First-principles data

r2SCAN gives YRhCuGe2 [I-4m2] an unsigned quadrupole coupling constant (QCC) of Cu of 10.1 MHz, a highest-frequency Cu NQR line of 5.07 MHz, a principal EFG component Vzz at the Ge site of 5.73 ×10²¹ V/m², a (Vxx − Vyy)/Vzz at the Ge site of 0.88, an unsigned quadrupole coupling constant (QCC) of Ge of 27.1 MHz and a highest-frequency Ge NQR line of 4.23 MHz.
r2SCAN predicts that HfTi2Al [Cmcm] has an unsigned quadrupole coupling constant (QCC) of Ti of 13.4 MHz, a highest-frequency Ti NQR line of 2.80 MHz, a principal EFG component Vzz at the Al site of 0.08 ×10²¹ V/m², a (Vxx − Vyy)/Vzz at the Al site of 0.46, an unsigned quadrupole coupling constant (QCC) of Al of 0.284 MHz and a highest-frequency Al NQR line of 0.082 MHz.
r2SCAN gives olivine-type InLiO4Si an unsigned quadrupole coupling constant (QCC) of In of 143 MHz, a highest-frequency In NQR line of 23.2 MHz, a principal EFG component Vzz at the Si site of -2.45 ×10²¹ V/m² and a (Vxx − Vyy)/Vzz at the Si site of 0.76.
r2SCAN predicts that CHfInTi [P-6m2] has an unsigned quadrupole coupling constant (QCC) of Ti of 12.6 MHz, a highest-frequency Ti NQR line of 2.71 MHz, a principal EFG component Vzz at the C site of 0.27 ×10²¹ V/m² and a (Vxx − Vyy)/Vzz at the C site of 0.00.
r2SCAN gives BaP2Zn [I4/mmm] an unsigned quadrupole coupling constant (QCC) of Zn of 2.52 MHz and a highest-frequency Zn NQR line of 0.756 MHz.
r2SCAN+U predicts that LaUTiO6 [P-31c] has an unsigned quadrupole coupling constant (QCC) of Ti of 6.29 MHz, a highest-frequency Ti NQR line of 1.35 MHz, a principal EFG component Vzz at the O site of 1.69 ×10²¹ V/m², a (Vxx − Vyy)/Vzz at the O site of 0.76, an unsigned quadrupole coupling constant (QCC) of O of 1.04 MHz and a highest-frequency O NQR line of 0.288 MHz.
r2SCAN gives AsLiNPa [P4/nmm] an unsigned quadrupole coupling constant (QCC) of As of 1.74 MHz, a highest-frequency As NQR line of 0.870 MHz, a principal EFG component Vzz at the N site of 0.20 ×10²¹ V/m², a (Vxx − Vyy)/Vzz at the N site of 0.00, an unsigned quadrupole coupling constant (QCC) of N of 0.099 MHz and a highest-frequency N NQR line of 0.074 MHz.
r2SCAN+U gives F5SbV [C2/c] an unsigned quadrupole coupling constant (QCC) of Sb of 304 MHz and a highest-frequency Sb NQR line of 83.9 MHz.
r2SCAN predicts that CaPd2Sc [P4/mmm] has an unsigned quadrupole coupling constant (QCC) of Sc of 6.03 MHz, a highest-frequency Sc NQR line of 1.29 MHz, a principal EFG component Vzz at the Pd site of -1.20 ×10²¹ V/m², a (Vxx − Vyy)/Vzz at the Pd site of 0.00, an unsigned quadrupole coupling constant (QCC) of Pd of 19.1 MHz and a highest-frequency Pd NQR line of 5.73 MHz.
r2SCAN gives GaHfZn [C2/m] an unsigned quadrupole coupling constant (QCC) of Zn of 7.81 MHz, a highest-frequency Zn NQR line of 2.23 MHz, a principal EFG component Vzz at the Ga site of 5.68 ×10²¹ V/m², a (Vxx − Vyy)/Vzz at the Ga site of 0.09, an unsigned quadrupole coupling constant (QCC) of Ga of 23.5 MHz and a highest-frequency Ga NQR line of 11.8 MHz.
r2SCAN+rVV10 predicts that CsRbSe3Te [C2/m] has an unsigned quadrupole coupling constant (QCC) of Rb of 14.8 MHz, a highest-frequency Rb NQR line of 7.79 MHz, a principal EFG component Vzz at the Te site of -34.6 ×10²¹ V/m² and a (Vxx − Vyy)/Vzz at the Te site of 0.04.
r2SCAN+U gives As2CrO8Sr [C2/m] an unsigned quadrupole coupling constant (QCC) of Cr of 26.2 MHz, a highest-frequency Cr NQR line of 14.4 MHz, a principal EFG component Vzz at the As site of -6.98 ×10²¹ V/m², a (Vxx − Vyy)/Vzz at the As site of 0.57, an unsigned quadrupole coupling constant (QCC) of As of 52.5 MHz and a highest-frequency As NQR line of 27.6 MHz.
r2SCAN+U gives MgCrF4 [C2/c] an unsigned quadrupole coupling constant (QCC) of Cr of 6.97 MHz and a highest-frequency Cr NQR line of 3.86 MHz.
r2SCAN+rVV10 gives Br2Cu2IK [P2_1/m] an unsigned quadrupole coupling constant (QCC) of Cu of 10.3 MHz, a highest-frequency Cu NQR line of 5.46 MHz, a principal EFG component Vzz at the I site of 31.9 ×10²¹ V/m², a (Vxx − Vyy)/Vzz at the I site of 0.27, an unsigned quadrupole coupling constant (QCC) of I of 531 MHz and a highest-frequency I NQR line of 157 MHz.
r2SCAN+rVV10 predicts that BrIRh2Te2 [Cm] has an unsigned quadrupole coupling constant (QCC) of Br of 66.2 MHz and a highest-frequency Br NQR line of 33.6 MHz.
r2SCAN+rVV10 predicts that InSbTe2 [R3m] has an unsigned quadrupole coupling constant (QCC) of Sb of 5.55 MHz and a highest-frequency Sb NQR line of 1.67 MHz.
r2SCAN gives BaF8Re [P4/nmm] an unsigned quadrupole coupling constant (QCC) of Re of 913 MHz and a highest-frequency Re NQR line of 274 MHz.
r2SCAN gives TiNiRhPt [Pmmm] an unsigned quadrupole coupling constant (QCC) of Ni of 3.95 MHz, a highest-frequency Ni NQR line of 2.23 MHz, a principal EFG component Vzz at the Rh site of -5.96 ×10²¹ V/m² and a (Vxx − Vyy)/Vzz at the Rh site of 0.65.
r2SCAN+rVV10 gives Ba2NiRhSi2 [P-4m2] an unsigned quadrupole coupling constant (QCC) of Ni of 4.80 MHz, a highest-frequency Ni NQR line of 2.40 MHz, a principal EFG component Vzz at the Rh site of -2.88 ×10²¹ V/m², a (Vxx − Vyy)/Vzz at the Rh site of 0.00, a principal EFG component Vzz at the Si site of -0.88 ×10²¹ V/m² and a (Vxx − Vyy)/Vzz at the Si site of 0.82.
r2SCAN predicts that F9MgNa2Rb3 [P-3m1] has an unsigned quadrupole coupling constant (QCC) of Mg of 0.638 MHz and a highest-frequency Mg NQR line of 0.192 MHz.
r2SCAN+rVV10 predicts that CsCuPaS4 [P21/m] has an unsigned quadrupole coupling constant (QCC) of Cu of 24.1 MHz and a highest-frequency Cu NQR line of 13.5 MHz.
r2SCAN+rVV10 predicts that H2ILiSe [Pmma] has an unsigned quadrupole coupling constant (QCC) of I of 82.7 MHz and a highest-frequency I NQR line of 23.8 MHz.
r2SCAN predicts that Ca2NNbO3 [Cmc2_1] has an unsigned quadrupole coupling constant (QCC) of Nb of 58.4 MHz, a highest-frequency Nb NQR line of 9.72 MHz, a principal EFG component Vzz at the N site of -1.12 ×10²¹ V/m², a (Vxx − Vyy)/Vzz at the N site of 0.19, an unsigned quadrupole coupling constant (QCC) of N of 0.555 MHz and a highest-frequency N NQR line of 0.443 MHz.
r2SCAN gives GeMgYb [Pnma] an unsigned quadrupole coupling constant (QCC) of Ge of 30.8 MHz and a highest-frequency Ge NQR line of 5.13 MHz.